rhombohedral Fe3Co8Ga5 [R-3m] by DFT-r2SCAN => modulus of elasticity in shear 95.1 GPa, Young's modulus of elasticity 244 GPa, ν 0.29, ρ_calc 8.90 g cm⁻³, incompressibility K 190 GPa, universal elastic anisotropy (AU) 1.4
Sb2O3 [Fd-3m] by DFT-r2SCAN => modulus of elasticity in shear 14 GPa, Young's modulus of elasticity 33 GPa
BaY2Ge3O10 [P21/m], at 300 K by DFT-r2SCAN => phononic part of the thermal conductivity for heat flow along the crystallographic a axis 3.3 W/m·K, lattice contribution to the b-axis thermal conductivity 2.5 W/m·K, lattice thermal conductivity along the c axis 3.3 W/m·K
orthorhombic perovskite barium titanate, titanium monovacancy (V_Ti), in the growth limit that most favours this defect by r2SCAN with HSE06 band edges (remark: By its imaginary polar vibration the perfect crystal would distort at 0 K, and these numbers are for the undistorted form) => midgap formation energy 1.56 eV